Simulation summary

Formula, Symmetry, Method, Result
tetragonal Co4NiRuTi4, P4/mmm, r2SCAN meta-GGA, cell volume V (10 atoms) 126.5 Å³
BaBeO2, Cmce, HSEsol, unit cell volume (32 atoms) 402.2 Å³
monoclinic K2O5PdTe, P2_1/m, r2SCAN meta-GGA, cell volume V (18 atoms) 263.0 Å³
monoclinic C3GeSi8, Cm, rev-vdW-DF2, cell volume V (Z = 2) 389.0 Å³
ZrAu4, I4/m, BEEF-vdW, cell volume 188.9 Å³; number of atoms in the cell 10
orthorhombic GeNi2Si, Pmc2_1, PET-OMat-S (machine-learned potential), volume of the unit cell 103.1 Å³; number of formula units Z 2
Ti3V2CN4, R-3m, GFN1-xTB (tight binding), unit cell volume (hexagonal axes) 253.9 Å³; number of formula units Z 3
hexagonal molybdenum mononitride (MoN), P6_3/mmc, PBE+D3(BJ), cell volume 78.96 Å³; number of formula units Z 4
tetragonal F6Li2NaZn, I4/m, DFT (PBEsol), conventional cell volume (20 atoms) 242.5 Å³
MgHg2S3, Immm, PET-OMAD-S (machine-learned potential), volume of the unit cell (Z = 2) 233.5 Å³
monoclinic AlGaInO6Sc, Cm, SevenNet-0 (machine-learned potential), volume of the conventional unit cell 244.1 Å³; number of formula units Z 2
monoclinic BeCaO4Si, Cc, r2SCAN meta-GGA, cell volume V 307.4 Å³; number of formula units Z 4